DFT results

crystal	space group	functional	distance from magnesium to the furthest atom in its first coordination sphere [Å]
orthorhombic Cu2MgCl4	Aem2	DFT-PBEsol	2.374